compound, space group, theory, result
Fr2Zn3F8, #12, r²SCAN, unit cell volume (Z = 2) 471.4 Å³
CoAg5, #123, EAM (force field), volume of the unit cell 96.91 Å³; number of atoms in the cell 6; volume per atom 16.15 Å³
Sr2ZrTiO6, Amm2, r²SCAN, volume of the unit cell 266.2 Å³; number of formula units Z 2
LiPd2Sn2, P-3m1, r²SCAN, unit cell volume (5 atoms) 94.10 Å³
TaNbC2, Pmmn, MACE-MPA-0 (machine-learned potential), volume of the conventional unit cell (8 atoms) 90.60 Å³; volume per atom 11.32 Å³
Zr2NiSi, #11, r²SCAN, unit-cell volume (Z = 2) 139.8 Å³; volume per atom 17.48 Å³
Heusler TiCu2In, #225, PET-OMAD-S (machine-learned potential), unit-cell volume (16 atoms) 234.1 Å³
NaLi2YSb2, #164, HSE06, cell volume 135.8 Å³; number of formula units Z 1
Ti3HfNb2GeSi2, #38, PBEsol, volume of the conventional unit cell (18 atoms) 289.5 Å³
CaPbMo2O8, #82, PBEsol, unit-cell volume (24 atoms) 330.6 Å³
Ba2I3Br, #115, r²SCAN+D3(BJ), volume of the conventional unit cell 268.9 Å³; number of formula units Z 1
Pd, Fm-3m, CHGNet 0.3.0 (machine-learned potential), unit-cell volume (4 atoms) 61.78 Å³
nickelous oxide, #166, WC, "cell volume V (hexagonal axes, Z = 3) 52.98 Å³; volume per atom 8.829 Å³"
InAlP2, #31, r²SCAN, conventional cell volume 183.6 Å³; number of formula units Z 2
SrThBr6, #148, PBEsol, "cell volume (hexagonal axes, 24 atoms) 877.8 Å³"
Rh7Ge, #25, PBEsol, unit cell volume (Z = 1) 109.7 Å³; volume per atom 13.72 Å³
W6Mn23, #1, r²SCAN, volume of the unit cell (Z = 1) 394.7 Å³
fluorite cadmium difluoride, #225, LDA, cell volume (12 atoms) 148.6 Å³; volume per atom 12.38 Å³
In4Se3S, Cm, r²SCAN+D3(BJ), unit-cell volume 921.3 Å³; number of formula units Z 4
GaB3P4, #215, PBE, unit cell volume (Z = 1) 110.4 Å³
Ba(N3)2, P21/m, r²SCAN+rVV10, unit-cell volume (Z = 2) 222.2 Å³; volume per atom 15.87 Å³
PbGeSiN4, #74, r²SCAN, unit cell volume (Z = 4) 309.2 Å³
ErZrSbO5, #14, r²SCAN, unit cell volume (Z = 8) 883.8 Å³
NaAlSi2N4, #7, r²SCAN, unit cell volume (Z = 2) 167.4 Å³; volume per atom 10.46 Å³